Rh$_{3}$TlBi$_{2}$ in P6/mmm, no. 191 was studied in r2SCAN+rVV10, where its ρ equals 12.33 g/cm^3, its decomposition energy (negative if stable) equals 68 meV atom⁻¹, its cohesive energy equals 4.23 eV/atom and its N(E$_{F}$) equals 0.38 per eV per atom. Ba$_{2}$MgCl$_{6}$ in Fm$\bar{3}$m, no. 225 was studied in LDA, where its inverse absorption coefficient α⁻¹ at 30.4 nm from time-dependent density functional theory equals 96.1 nm, its inverse absorption coefficient α⁻¹ at 58.4 nm from time-dependent density functional theory equals 7.1 nm, its reflectance at a wavelength of 30.4 nm from time-dependent density functional theory equals 0.56 %, its reflectance at a wavelength of 58.4 nm from time-dependent density functional theory equals 17.7 % and its α⁻¹(30.4 nm)/α⁻¹(58.4 nm) equals 13.5.